DFT results

Calculations on Si3Ge3N8 in Pm with PBEsol yield a cell volume of 159.5 Å³ and a number of formula units Z of 1.

With HSE06+D3(BJ), we obtain for C2H10N2O5 in P21212 a unit cell volume of 304.4 Å³ and a number of atoms in the cell of 38.